Calculated properties

| crystal | symmetry | case | method | remark | result |
|---|---|---|---|---|---|
| CoSb2-type RhP$_2$ | - | Si incorporated on the P sublattice, Wyck. 4e, frac. coords 0.17 0.12 0.81, defect's lowest-energy growth limit | r2SCAN with HSE06 band edges | - | formation energy with Fermi level at valence band top (charge 0) 1.05 eV; formation energy with Fermi level at valence band top (charge -1) 1.06 eV |
| Mg(NH3)2Cl2 | C2/m | H vacancy, site 8j at 0.19 0.4 0.86, in equilibrium with the phases into which the crystal would decompose | r2SCAN+rVV10 with HSE06 band edges | The perfect crystal gains by a distortion that a defect or a carrier set off in another calculation, so it is probably unstable at 0 K, and these numbers are for the undistorted form | formation energy with Fermi level at valence band top (charge +1) 1.09 eV; formation energy with Fermi level at valence band top (charge 0) 2.20 eV; formation energy with Fermi level at valence band top (charge -1) 5.46 eV |
| Rb$_2$TbYO$_4$ | P-3m1, trigonal | Y vacancy, at the chemical potential limit most favorable to the defect | r2SCAN with HSE06 band edges | - | formation energy with Fermi level at valence band top (charge +3) 3.62 eV; formation energy with Fermi level at valence band top (charge +1) 4.21 eV; formation energy with Fermi level at valence band top (charge -2) 7.65 eV; formation energy with Fermi level at valence band top (charge -3) 10.11 eV |
| GaAl4P5 | Imm2 | interstitial Al, in the growth that favours it most | r2SCAN with HSE06 band edges | further charges may be stable | formation energy with Fermi level at valence band top (charge +3) -0.06 eV; formation energy with Fermi level at valence band top (charge +2) 1.20 eV |
| PtP2O6 | Pmna | F on O's site, site 8i at 0.11 0.26 0.83, in the growth that favours it most | r2SCAN with HSE06 band edges | - | formation energy with Fermi level at valence band top (charge +1) 0.97 eV; formation energy with Fermi level at valence band top (charge 0) 2.93 eV; formation energy with Fermi level at valence band top (charge -1) 3.87 eV |
| triclinic BiNbO$_4$ | - | Pb incorporated on the Bi sublattice, 2i site at (0.27, 0.12, 0.63), under the growth conditions most favorable for the defect | r2SCAN with HSE06 band edges | - | formation energy with Fermi level at valence band top (charge +1) 0.21 eV; formation energy with Fermi level at valence band top (charge 0) 1.33 eV; formation energy with Fermi level at valence band top (charge -1) 2.13 eV |
| SrLaGaO$_4$ | I4mm, tetragonal | Li incorporated on the Sr sublattice, at the chemical potential limit most favorable to the defect | r2SCAN with HSE06 band edges | - | formation energy with Fermi level at valence band top (charge +1) 2.13 eV; formation energy with Fermi level at valence band top (charge 0) 2.39 eV; formation energy with Fermi level at valence band top (charge -1) 3.48 eV |
| BaSi$_6$ON$_8$ | Imm2, orthorhombic | Si vacancy, 4d site at (0, 0.34, 0.46), at the chemical potential limit giving the lowest defect formation energy | r2SCAN with HSE06 band edges | - | formation energy with Fermi level at valence band top (charge +4) 6.09 eV; formation energy with Fermi level at valence band top (charge +3) 6.35 eV; formation energy with Fermi level at valence band top (charge +2) 6.66 eV; formation energy with Fermi level at valence band top (charge +1) 8.33 eV; formation energy with Fermi level at valence band top (charge -3) 15.23 eV; formation energy with Fermi level at valence band top (charge -4) 18.14 eV |